Computed values

crystal & symmetry & case & theory & min. optical phonon freq. at Γ (imag. as negative) [cm^-1] & relative permittivity ε$_r$ (electronic contribution, averaged over directions) & polarization-averaged long-wavelength refractive index & optical birefringence (extraordinary minus ordinary) \\
\hline
Ca$_2$NI & #194 & at 0.5 GPa & DFT (r2SCAN) & 53.41 & 5.181 & 2.276 & 0.011 \\